Computed values

crystal, space group, theory, remark, M_tot [μB per formula unit]
monoclinic BeGeSi5N8, "Pm, monoclinic", r2SCAN, -, 0.00
AgCu6O8, Pmn21, r2SCAN, the magnetic order is undecided, 0.00
cubic NdPaO4, "Fd-3m, cubic", r2SCAN, 4f moments left out, 0.00
orthorhombic BiTiNbO6, "Pna21, orthorhombic", r2SCAN+U, -, 0.00
orthorhombic ThNi, "Pnma, orthorhombic", r2SCAN, -, 0.1
Pd3Sb, Cmcm, r2SCAN, -, 0.00
monoclinic MnAlCl6, "C2, monoclinic", r2SCAN+U+rVV10, -, 4.0
Zr3ZnB, Cmcm, r2SCAN, -, 0.00
orthorhombic V2OF3, "Amm2, orthorhombic", r2SCAN+U, -, 5.00
monoclinic sodium iron double molybdate, "C2/c, monoclinic", PBE+U, other calculations of this phase find no net moment, 5.00
monoclinic C8H32B6CrO2, "P21/c, monoclinic", r2SCAN+SOC, "not the ground state; doubtful: the run may have ended in a false, metastable or unconverged electronic or spin state", 2.00
trigonal Sc2N, "P-3m1, trigonal", r2SCAN, -, 0.00
Ag8Hg3Ge4OsTe8S8, C2, r2SCAN+rVV10, -, 0.00
triclinic InSi18As6, "P1, triclinic", r2SCAN, -, 0.00
monoclinic AgMn3O8, "C2/m, monoclinic", r2SCAN+U, -, 6.0
TaOI2Br, C2/m, r2SCAN+rVV10, -, 0.00
tetragonal Tl4HfS4, "I-4, tetragonal", PBE, -, 0.00
MgFeGaO4, Imma, r2SCAN+U, -, 0.00
tetragonal Mn2NiAuAs2, "P-4m2, tetragonal", r2SCAN, -, 9.01
Mn2SeTe, P2/m, PBE, -, 0.00
tetragonal ZnBeSi2N4, "I-4, tetragonal", r2SCAN, -, 0.00
orthorhombic HfZr2Co3Ni3Ga3, "Imm2, orthorhombic", r2SCAN, another spin order may be lower, 5.97
TeSe2, P-3m1, r2SCAN+rVV10, -, 0.00
ReIn3P2, P-6m2, r2SCAN+rVV10, -, 0.00
monoclinic Li8Bi2O7, "Cm, monoclinic", PBEsol, -, 0.00
orthorhombic CdTe2, "Pnnm, orthorhombic", r2SCAN+rVV10, -, 0.00
AgHg2InSe4, I-42m, r2SCAN+rVV10, -, 0.00
Ir7Cu, Fm-3m, r2SCAN, -, 0.00
tetragonal TbSc2Ni3Sb3, "I-4m2, tetragonal", r2SCAN, 4f moments left out, 0.00
orthorhombic Ce2PuTaN5, "Cmc21, orthorhombic", r2SCAN, -, 6.00
cubic manganese monogermanide, "P213, cubic", rSCAN, other calculations of this phase find no net moment, 2.18
orthorhombic LuAl, "Pnma, orthorhombic", r2SCAN+rVV10, -, 0.00